Calculated properties

* Pd3Pt3B2 [No. 63]: r²SCAN Pd 4d projected DOS at the Fermi level (states/eV per Pd atom) 0.42, Pt 5d projected DOS at the Fermi level (states/eV per Pt atom) 0.37, B 2p projected DOS at the Fermi level (states/eV per B atom) 0.17